## MgZnIn2Si2N6 (space group P1)
DFT-HSE06 results
unit-cell volume: 142.9 Å³
number of formula units Z: 1
volume per atom: 11.91 Å³

## Bi2NiPtO8 (space group No. 10)
r2SCAN+U results
unit-cell volume (12 atoms): 145.4 Å³

## ScInS2 (space group No. 160)
DFT-HSE06 results
unit-cell volume (hexagonal axes): 273.0 Å³
number of formula units Z: 3
volume per atom: 22.75 Å³

## In4Te2SeS (space group P3m1)
PBE+D3(BJ) results
unit-cell volume: 250.0 Å³
number of atoms in the cell: 8

## Ti4BN3 (space group No. 221)
DFT-r2SCAN results
unit-cell volume (8 atoms): 78.92 Å³

## baddeleyite-type titanium dioxide
DFT-PBEsol results
unit-cell volume: 114.7 Å³
number of atoms in the cell: 12

## ScAlTeO6 (space group No. 149)
DFT (LDA) results
unit-cell volume: 94.59 Å³
number of atoms in the cell: 9

## Hf6Ga2C (space group No. 123)
DFT-r2SCAN results
unit-cell volume (Z = 1): 166.5 Å³

## GeSb2Te4 (GST124) (space group No. 160)
DFT (LDA) results
unit-cell volume (hexagonal axes): 625.2 Å³
number of formula units Z: 3

## Mg5Rh2 (space group No. 194)
DFT-r2SCAN results
unit-cell volume (Z = 4): 506.5 Å³

## BaAu3Ge (space group No. 129)
SOGGA results
unit-cell volume (10 atoms): 221.6 Å³
volume per atom: 22.16 Å³

## BaHfAu2Ga2 (space group No. 38)
SevenNet-l3i5 (machine-learned potential) results
unit-cell volume (12 atoms): 284.4 Å³
volume per atom: 23.70 Å³

## Sn6S2SeTe3 (space group No. 12)
SevenNet-0 (machine-learned potential) results
unit-cell volume (Z = 2): 700.4 Å³

## Ag2F (silver subfluoride) (space group No. 164)
PET-MAD-S 1.6 (machine-learned potential) results
unit-cell volume: 44.51 Å³
number of atoms in the cell: 3

## KCdSbSe3 (space group P21/m)
r2SCAN+rVV10 results
unit-cell volume (Z = 2): 363.7 Å³

## α-tin (space group No. 227)
optB88-vdW results
unit-cell volume: 298.2 Å³
number of atoms in the cell: 8